Calculated properties

WC predicts that In2AsP [P-4m2, no. 115] has a volume of the unit cell of 109.1 Å³ and a number of formula units Z of 1.
r2SCAN gives HfTa2Nb2N5 [R3m] a cell volume V (hexagonal axes) of 325.9 Å³ and a number of atoms in the cell of 30.
PET-OMat-S (machine-learned potential) predicts that V3Si [Pm-3m, no. 221] has a unit-cell volume of 52.74 Å³, a number of formula units Z of 1 and a volume per atom of 13.19 Å³.
MACE-MPA-0 (machine-learned potential) predicts that Ti2Nb2CN3 [Amm2, no. 38] has a cell volume V (16 atoms) of 169.5 Å³.
SOGGA predicts that Y2NiAg [Amm2, no. 38] has a unit cell volume of 171.1 Å³, a number of atoms in the cell of 8 and a volume per atom of 21.39 Å³.
PET-OMAD-S (machine-learned potential) predicts that HfTlAlBi2 [P-4m2, no. 115] has a volume of the conventional unit cell of 154.9 Å³ and a number of formula units Z of 1.
PBEsol predicts that AgInSe [Cmcm, no. 63] has a cell volume (Z = 4) of 289.5 Å³.
PBE gives Al4AsP3 [P-43m, no. 215] a volume of the conventional unit cell of 172.0 Å³ and a number of atoms in the cell of 8.
HSE06 predicts that Ba2V2Se2OF2 [I4/mmm, no. 139] (remark: not the ground state) has a cell volume (18 atoms) of 350.4 Å³.
HSE06 gives Hg4Mg2SeTe5 [Cm, no. 8] a volume of the conventional unit cell of 806.9 Å³ and a number of atoms in the cell of 24.
r2SCAN predicts that Y4CuSe2S [P2/m, no. 10] has a cell volume V (Z = 1) of 185.5 Å³.
HSE06 predicts that AgZn2InO4 [I-42m, no. 121] has a unit-cell volume of 222.3 Å³ and a number of formula units Z of 2.
GFN1-xTB (tight binding) predicts that WHfMo2S5Se3 [Pm, no. 6] (remark: doubtful: it relaxed to a cell whose proportions differ from the given one's by over 8%) has a conventional cell volume (Z = 1) of 231.1 Å³.
r2SCAN predicts that BaSc22C17 [P-1, no. 2] has a unit cell volume (40 atoms) of 631.2 Å³.
vdW-DF-cx predicts that RuCoSi [F-43m, no. 216] has a conventional cell volume of 164.0 Å³ and a number of formula units Z of 4.
SevenNet-l3i5+D3(BJ) (machine-learned potential) gives C18H10Cl2N2 [P21/c, no. 14] (remark: doubtful: it relaxed to a cell whose proportions differ from the given one's by over 8%) a cell volume (64 atoms) of 640.9 Å³.
PBEsol predicts that Sn4SSe2Te [Pmm2, no. 25] has a cell volume of 214.6 Å³ and a number of formula units Z of 1.
r2SCAN predicts that BaCu6As2 [P4/mmm, no. 123] has a unit-cell volume (9 atoms) of 152.2 Å³.
SevenNet-0 (machine-learned potential) predicts that CaSiO3 [Imma] has a unit cell volume of 187.1 Å³ and a number of atoms in the cell of 20.
r2SCAN gives PtO2 [Fm-3m, no. 225] a unit cell volume of 125.9 Å³ and a number of formula units Z of 4.
r2SCAN gives Sc2ZrN3 [Immm] a volume of the conventional unit cell (Z = 2) of 138.9 Å³.
PBEsol gives SrLa2Se4 [Fd-3m] a cell volume V (Z = 8) of 1955 Å³.
r2SCAN predicts that Nb2HgZn2Al2Si2 [Cmcm, no. 63] has a unit cell volume (144 atoms) of 2337 Å³.
r²SCAN+rVV10 gives Rb2HgZnP2 [P-6m2, no. 187] a unit cell volume of 166.1 Å³, a number of formula units Z of 1 and a volume per atom of 27.68 Å³.